| crystal | symmetry | system | theory | remark | result |
|---|---|---|---|---|---|
| NaFe4In2SbO12 | R3, #146 | - | r²SCAN+U | - | maximum on-site magnetic moment 4.00 Bohr magnetons; spontaneous magnetization 0.00 T; ferromagnetic stabilization energy relative to the lowest competing magnetic order -115 meV per magnetic atom |
| PbBi2Po4 | R-3m, #166 | neutral native Bi interstitial, 28-atom cell, μi = μi(pure element) | PET-MAD-S 1.6 (machine-learned potential) | doubtful: it includes the strain energy of another functional's geometry | energy of formation 1.01 eV |
| K2SO4(001) (Pnma) covered by ThTe(110) (Pm-3m) | - | - | r²SCAN+rVV10 | - | closest atomic contact across the interface 2.57 angstrom; interface dipole potential 3.08 eV |
| Mg8Pd2Sn | C2/m, #12 | - | r2SCAN | - | volume per atom 21.3 Å³ per atom |
| SrCu4BiP2 | P4/mmm, #123 | - | r2SCAN | - | bulk modulus B0 70 GPa |
| W3MoTe4Se4 | P3m1, #156 | - | r²SCAN and r²SCAN+rVV10 | - | high-frequency dielectric constant 13.7; ionic permittivity 0.57; index of refraction 3.71; birefringence Δn 1.406; reflectivity below the band gap 0.331; αel 53.4 Å³ per formula unit |
| Y2Sc2ZrP3 | P21/c, #14 | - | r²SCAN+rVV10 | - | heat of formation -1.34 eV atom⁻¹ |
| Fe5Al | C2/m, #12 | spin-polarized, FM | PBEsol | - | average DOS within approximately ±0.2 eV of the Fermi level 0.836 states/eV per atom; spin polarization ratio near the Fermi energy 18.21 %; largest atomic spin magnetic moment 2.119 Bohr magnetons |
| RhPtSb4 | P21/c, #14 | - | r2SCAN | - | total DOS at the Fermi energy calculated with SOC 0.51 per eV per atom |
| SrZnSi | P63/mmc, #194 | - | r2SCAN | - | elastic stiffness constant C11 137 GPa; elastic stiffness constant C12 19.7 GPa; elastic stiffness constant C13 28.7 GPa; elastic stiffness constant C33 78.8 GPa; elastic stiffness constant C44 38.1 GPa |
| InV2Cl6 | P-31m, #162 | - | r2SCAN | - | mean combined spin moment of each V atom and the polarization it induces 2.51 Bohr magnetons |
| Mg4NF5 | C2/m, #12 | - | r2SCAN | - | per-atom electron population of the occupied N(2p) states 5.2; centre of gravity of the occupied N 2p states with respect to the top of the valence band -1.58 eV; per-atom electron population of the occupied F(2p) states 5.8; centre of gravity of the occupied F 2p states with respect to the top of the valence band -6.50 eV |
| BaAu2SnS4 | I222 | - | PET-OMat-S (machine-learned potential) | - | softest optical mode frequency at q = 0 (negative if unstable) 34.23 cm⁻¹ |
| Ge4SPoTe2 | Fmm2, #42 | (001) in-plane biaxial strain of +2.4%, no out-of-plane cell relaxation | r2SCAN | - | energy difference ΔE with respect to the unstrained lattice 8.037 meV/atom; average in-plane normal stress (+ tensile, − compressive) 1.951 GPa |
| galena (lead sulfide) | - | neutral native Pb interstitial, calculated in a cell of 32 atoms | PBEsol | - | total magnetization of the cell 0.022 Bohr magnetons; largest atomic spin magnetic moment 0.002 Bohr magnetons |
| Ca5N2S2 | C2/m | - | HSE06 | - | high-frequency dielectric constant 4.74; index of refraction 2.18; birefringence Δn 0.020; reflectivity below the band gap 0.137; αel 24.6 Å³ per formula unit |
| SrNi12B6 | R-3m | - | r2SCAN | - | shortest Ni–B bond length 2.02 angstrom; shortest Sr–Ni bond length 3.12 angstrom |
| NaRbS | P42/mmc, #131 | - | HSE06 | - | ρ_calc 2.391 g/cm3; nearest-neighbor distance averaged over all atoms 3.165 angstrom; a-axis length 5.181 angstrom; unit-cell parameter c 7.269 angstrom; average distance from the Na site to its 4 nearest neighbors 3.165 angstrom |
| Nb2Cr3Ir | P63/mmc, #194 | - | r2SCAN | - | ε″ (interband, 0.5 eV) 114; ε″ (interband, 0.75 eV) 74; ε″ (interband, 1 eV) 53; ε″ (interband, 1.25 eV) 44; ε″ (interband, 1.5 eV) 41; ε″ (interband, 2 eV) 31 |
| Mn(N2H4)(SO4) | Pccn, #56 | - | r2SCAN | - | O a-axis RMS displacement at 298 K 0.133 angstrom; √⟨u_b²⟩ of O at 298 K 0.122 angstrom; rms thermal displacement of O atoms parallel to c at 298 K 0.124 angstrom |
| amorphous Te79Ag21 | - | - | r²SCAN+rVV10 | a learned potential made the glass | harmonic cV at 100 K 0.175 J g⁻¹ K⁻¹; harmonic cV at 150 K 0.189 J g⁻¹ K⁻¹; harmonic cV at 200 K 0.194 J g⁻¹ K⁻¹; harmonic cV at 250 K 0.197 J g⁻¹ K⁻¹; harmonic cV at room temperature 0.198 J g⁻¹ K⁻¹; harmonic cV at 400 K 0.200 J g⁻¹ K⁻¹ |
| SrGa4O7 | C2/c, #15 | (2 0 1) facet | r2SCAN | - | surface energy σ 1.20 J/m² |
| Mg3Pd3Zn2 | Immm, #71 | - | r2SCAN | metallic, and in good metals electrons carry most of the heat | ratio of bulk to shear moduli (K/G) 2.34; longitudinal sound velocity 4.76 km s⁻¹; transverse sound velocity 2.48 km s⁻¹; Debye-averaged speed of sound 2.78 km s⁻¹; TD 333 K; amorphous limit of the lattice thermal conductivity 0.88 W/(m·K) |
| BaZnOTe | P63mc, #186 | free holes | HSE06 + spin-orbit coupling | - | thermopower at 600 K for a doping level of 1e+18 cm⁻³ 493 uV/K; thermopower at 600 K for a doping level of 1e+19 cm⁻³ 299 uV/K; thermopower at 600 K for a doping level of 1e+20 cm⁻³ 132 uV/K; thermopower at 600 K for a doping level of 1e+21 cm⁻³ 45 uV/K |